First-principles data

[r²SCAN] AgAlSeS [Cc]: theoretical minimum vertical gap between the valence and conduction bands = 2.12 eV
[r²SCAN+U] YbU(PO4)2 [No. 5]: ΔH_f = -3.13 eV atom⁻¹
[r²SCAN] Ti4NbFe5 [No. 123]: largest on-site spin moment (sphere-integrated) = 1.40 Bohr magnetons
[dielectric-dependent PBE0] amorphous La0.9Mg0.1O1.45 on 4H-SiC (remark: a learned potential made the glass): theoretical insulator band gap = 5.160 eV
[r²SCAN with spin–orbit coupling] CaAg2F8 [No. 97], valence-band holes: S (300 K, doping 1e+18 cm⁻³) = 687 μV/K, S (300 K, doping 1e+19 cm⁻³) = 490 μV/K, S (300 K, doping 1e+20 cm⁻³) = 299 μV/K, S (300 K, doping 1e+21 cm⁻³) = 152 μV/K
[r²SCAN+rVV10] arsenic-selenium-sulfur glass (30 at.% As, 39 at.% Se and 31 at.% S) (remark: a learned potential made the glass): material density = 3.778 g cm⁻³, Young's modulus of elasticity = 14.310 GPa, ⟨CN⟩ = 2.293, average bond distance = 2.335 Å, E_form = -0.012 eV atom⁻¹
[r²SCAN+rVV10] ZnBe3Se4(120) surface [No. 31]: E_surf = 0.62 J/m²
[r²SCAN] amorphous Cu59B21Pd13Zr7 (remark: a learned potential made the glass): material density = 8.45 g cm⁻³
[r²SCAN+U] Ba4Pu3MoO12 [P-1]: energy above the ground-state hull = 37 meV per atom, D_calc = 8.05 g cm⁻³
[r²SCAN] Pt5AlSi [No. 123], Pt_Al^0 center, 28 atoms/cell: density of states within about 0.4 eV of the Fermi energy = 0.537 states/eV per atom
[strained cells' stresses (r²SCAN+rVV10)] CsAgTe2 [No. 12]: input longitudinal modulus for the AMSET calculation = 32 GPa
[r²SCAN] MgAg5Sb [No. 123]: mean net atomic charge of Mg from Bader analysis = 1.57 e, mean net atomic charge of Ag from Bader analysis = -0.32 e, mean net atomic charge of Sb from Bader analysis = 0.04 e
[r²SCAN] PdCu7 [No. 225]: ΔH_f = -0.04 eV atom⁻¹
[r²SCAN] LiNi4Cd [No. 216]: volume-normalized absorption cross section of a small nanosphere in water (400–700 nm) = 19 μm²/μm³, volume-normalized absorption cross section of a small nanosphere in water (700–1350 nm) = 4.5 μm²/μm³
[r²SCAN+rVV10 shifted to the HSE06 gap] BiSbTe3 [R3m]: theoretical absorption onset energy minus bandgap = 0.21 eV, E_onset (direct absorption, α = 10/μm) = 1.13 eV, absorption coefficient at 589 nm from direct transitions = 110 per μm, ideal solar cell efficiency η (thickness L = 0.5 μm, direct absorption) = 18.3 %
[r²SCAN+U] CaMn(CO3)2 [R-3], neutral Mn vacancy, Mn-rich: change in total magnetic moment = 3 Bohr magnetons
[r²SCAN] MnFeSb [No. 216]: interband imaginary permittivity ε″ at 0.5 eV = 18, interband imaginary permittivity ε″ at 0.75 eV = 7.8, interband imaginary permittivity ε″ at 1 eV = 12, interband imaginary permittivity ε″ at 1.25 eV = 14, interband imaginary permittivity ε″ at 1.5 eV = 16, interband imaginary permittivity ε″ at 2 eV = 13
[r²SCAN with spin–orbit coupling] Bi2Te2O7 [C2/m], electrons: maximum power factor per unit relaxation time (PF/τ) at room temperature = 15 ×10¹⁰ W/(m K² s), maximum power factor per unit relaxation time (PF/τ) at 600 K = 33 ×10¹⁰ W/(m K² s), maximum power factor per unit relaxation time (PF/τ) at 900 K = 45 ×10¹⁰ W/(m K² s)
[r²SCAN] Pd5Au6 [Cmmm]: DOS at the Fermi level (SOC included) = 0.57 per eV per atom
[r²SCAN+rVV10] MnHfSe3 [No. 40]: energy above the ground-state hull = 92 meV per atom, E_coh = 4.86 eV atom⁻¹, D_calc = 6.54 g cm⁻³, formation energy with SOC = -1.205 eV atom⁻¹
[r²SCAN] Zn4MnSe5 [No. 8], for T = 300 K: lattice thermal conductivity along the a axis within a single 100 nm grain = 5.5 W/m-K, lattice thermal conductivity κ_L of an individual 100 nm crystallite along the b axis = 6.3 W/m-K, κ_L along c in a single 100 nm grain = 5.5 W/m-K
[r²SCAN] PtAu2 [No. 164]: mean atomic volume = 16.7 Å³/atom
[r²SCAN with HSE06 band edges] PbAs2O6 [No. 162], H_i center, defect formation energy minimized over growth conditions: formation energy E_f of the defect with charge +1 for a Fermi level at the top of the valence band = -0.71 eV, formation energy E_f of the defect with charge -1 for a Fermi level at the top of the valence band = 5.21 eV
[r²SCAN] Zn2TeS [No. 8]: energy above the ground-state hull = 50 meV per atom, E_coh = 2.77 eV atom⁻¹, D_calc = 5.08 g cm⁻³, formation energy with SOC = -0.720 eV atom⁻¹
[r²SCAN] MgZnO2 [No. 156], for T = 300 K: lattice thermal conductivity κ_L = 9.7 W/m-K, lattice thermal conductivity without isotope scattering = 9.9 W/m-K, phonon thermal conductivity for a grain size of 100 nm = 7.5 W/m-K, thermal diffusivity α (lattice only) = 3.2 mm²/s, heat capacity at constant volume (C_v) = 3.03 MJ/(m³ K), C_v-weighted anharmonic phonon linewidth as % of frequency = 2.7
[r²SCAN] BaPdIn [No. 57]: spectral width of the hyperbolic regime = 0.00 eV, avg. Im ε_inter for λ from 800 to 2500 nm = 32
[r²SCAN+rVV10] Y4AgBiS8 [No. 160]: electron occupation of the 3p subshell per sulfur atom = 4.8, occupied S 3p band center relative to the valence band maximum = -2.15 eV
[r²SCAN+U and HSE06] Ca4ZnCoSi4O14 [No. 81]: ε_∞ = 2.81, ionic dielectric constant ε_ion = 8.17, real part of the refractive index = 1.68, refractive index anisotropy (Δn) = 0.015, sub-bandgap reflectance = 0.064, α_el = 27.4 Å³ per formula unit
[MACE-MPA-0 (machine-learned potential)] MgHg3Te4 [No. 215]: mean atomic volume = 36.5 Å³/atom
[DD-PBE0] indium β-alumina (InAl11O17): theoretical smallest valence-to-conduction band gap at the same k-point = 6.070 eV
[r²SCAN+rVV10] KCaTaS4 [No. 11]: electron DOS mass m_de = 1.8 m0, effective density of states in the conduction band at room temperature = 5.9e+19 per cm³, energy separation between the two lowest conduction bands = 0.26 eV, hole effective mass = 1.4 m0, valence band DOS mass = 3.1 m0, 300 K effective density of valence-band states N_V = 1.4e+20 per cm³
[r²SCAN] LiZrPd [No. 129]: wavelength of the reflectance dip = 600 nm, dip reflectance = 51 %